Calculated properties

V3NbO10 (Pm, No. 6)
functional: HSE06+D3
unit cell volume (14 atoms): 178.0 Å³

PuTlNa2Br6 (R3, No. 146)
functional: r2SCAN+rVV10
volume of the unit cell (hexagonal axes): 989.1 Å³
number of formula units Z: 3
volume per atom: 32.97 Å³

Mg5SrTe5Se (Cm, No. 8)
functional: PET-OMAD-S+D3(BJ) (machine-learned potential)
unit-cell volume: 603.1 Å³
number of atoms in the cell: 24

InPd8 (I4/mmm, No. 139)
functional: PET-OMat-S (machine-learned potential)
volume of the conventional unit cell (18 atoms): 284.4 Å³

PdMoHf2 (Fm-3m, No. 225)
functional: r2SCAN+rVV10
unit cell volume (Z = 4): 282.2 Å³
volume per atom: 17.64 Å³

1T-tantalum diselenide
functional: rev-vdW-DF2
unit cell volume: 66.81 Å³
number of atoms in the cell: 3

ZnRu47Co16 (Cm, No. 8)
functional: DFT-r2SCAN
unit cell volume: 1635 Å³
number of atoms in the cell: 128

ReFe6B3 (P63mc)
functional: DFT-r2SCAN
unit cell volume (20 atoms): 200.8 Å³

Ag2Mg3La (P6/mmm, No. 191)
functional: r2SCAN+rVV10
unit-cell volume (Z = 1): 137.0 Å³

Zn4Se2STe (I-42m)
functional: vdW-DF3-opt1
unit-cell volume: 366.8 Å³
number of atoms in the cell: 16

TiHgCu2S4 (I-42m, No. 121)
functional: PET-OMat-S (machine-learned potential)
unit cell volume: 329.6 Å³
number of formula units Z: 2
volume per atom: 20.60 Å³

GaBNP (P3m1)
functional: AM05
volume of the unit cell: 46.77 Å³
number of formula units Z: 1
volume per atom: 11.69 Å³

monoclinic sodium azide
functional: DFT-HSE06
unit-cell volume (Z = 2): 118.9 Å³
volume per atom: 14.87 Å³

2H-CuYO2
functional: DFT-HSE06
unit cell volume: 122.5 Å³
number of atoms in the cell: 8
volume per atom: 15.32 Å³

Sc4SiCSb (Cmcm, No. 63)
functional: DFT-r2SCAN
volume of the unit cell (Z = 4): 555.8 Å³

VTiO4 (Cmmm, No. 65)
functional: DFT-PBE
cell volume: 124.2 Å³
number of formula units Z: 2
volume per atom: 10.35 Å³

Ba2GeSi2 (C2/m, No. 12)
functional: DFT-r2SCAN
unit cell volume: 581.4 Å³
number of atoms in the cell: 20
volume per atom: 29.07 Å³

Co4NiZnS8 (F-43m, No. 216)
functional: PET-OMat-S (machine-learned potential)
cell volume V: 854.4 Å³
number of formula units Z: 4

CuScBaTe2Se (Cmc21, No. 36)
functional: DFT-r2SCAN
unit cell volume (24 atoms): 676.7 Å³
volume per atom: 28.19 Å³

In4N3Sb (P3m1, No. 156)
functional: DFT-r2SCAN
volume of the unit cell (8 atoms): 161.2 Å³
volume per atom: 20.15 Å³

elpasolite Cs2LiYCl6 (Fm-3m)
functional: PET-OMAD-S+D3(BJ) (machine-learned potential)
cell volume V: 1053 Å³
number of formula units Z: 4

Sn3In4Hg2 (I4/mmm, No. 139)
functional: DFT-r2SCAN
conventional cell volume: 473.0 Å³
number of atoms in the cell: 18

Hg4SSe3 (P-4m2)
functional: PET-MAD-S 1.6 (machine-learned potential)
volume of the conventional unit cell: 230.8 Å³
number of atoms in the cell: 8

Ir2In2O7 (Fd-3m, No. 227)
functional: DFT-r2SCAN
volume of the unit cell: 1002 Å³
number of formula units Z: 8

AlLuLa2O6 (R3, No. 146)
functional: MACE-MPA-0 (machine-learned potential)
cell volume V (hexagonal axes): 420.8 Å³
number of formula units Z: 3
volume per atom: 14.03 Å³

InGa5Sb6 (R3)
functional: DFT-r2SCAN
volume of the conventional unit cell (hexagonal axes, 36 atoms): 1073 Å³

BiAg8Ca2Sb (P-4m2, No. 115)
functional: DFT-HSE06
unit cell volume: 259.3 Å³
number of formula units Z: 1

σ-AlTa2
functional: OFR2
volume of the unit cell (30 atoms): 501.3 Å³
volume per atom: 16.71 Å³

GaLi3 (Fm-3m, No. 225)
functional: SevenNet-l3i5 (machine-learned potential)
volume of the unit cell (16 atoms): 255.4 Å³
volume per atom: 15.96 Å³

Zr2Be2GeSi (P-6m2)
functional: r2SCAN+rVV10
volume of the conventional unit cell (6 atoms): 88.56 Å³

ZnLiKO2 (I-4m2, No. 119)
functional: DFT-r2SCAN
cell volume V: 131.7 Å³
number of formula units Z: 2

cesium silver indium chloride double perovskite
functional: DFT (LDA)
volume of the conventional unit cell: 1058 Å³
number of atoms in the cell: 40
volume per atom: 26.45 Å³